Calculated properties

r²SCAN+rVV10 gives Cs4MnAs2S8(-111) surface in #2 (S termination above 2 Cs) an E_surf of 0.21 J m⁻².
DFT (r2SCAN) gives the (100) surface of Zr2Sn in Pnma an E_surf of 1.68 J m⁻².
DFT (r2SCAN) gives Ca2AuN(001) surface in #63 an E_surf of 0.67 J m⁻².
r²SCAN+rVV10 predicts that In4SbS8(210) surface in #216 has an E_surf of 0.35 J m⁻².
DFT (r2SCAN) predicts that the (100) surface of K2NaTiOF5 in I4mm (11.7 Å film) has an E_surf of 0.45 J m⁻².
r²SCAN+rVV10 gives the (01-12) surface of Sr4Ga8Ge15 in R3 an E_surf of 0.93 J m⁻².
DFT (r2SCAN) gives the (101) surface of ScRhIr5SnB in Imm2 an E_surf of 2.24 J m⁻².
r²SCAN+rVV10 predicts that the (110) surface of SnO in Cmce (ending in O over Sn, pattern: 1 of 2 that end so) has an E_surf of 0.30 J m⁻².
r²SCAN+rVV10 predicts that NbCu3Po4(310) surface in #215 (remark: may be polar) has an E_surf of 0.66 J m⁻².
r²SCAN+rVV10 predicts that BaCdPo2(112) surface in #62 has an E_surf of 0.49 J m⁻².
r²SCAN+rVV10 predicts that BiSc8S4(110) surface in #87 has an E_surf of 0.89 J m⁻².
r²SCAN+rVV10 predicts that the (010) surface of TiV4Cr in C2/m (8.3 Å film) has an E_surf of 2.70 J m⁻².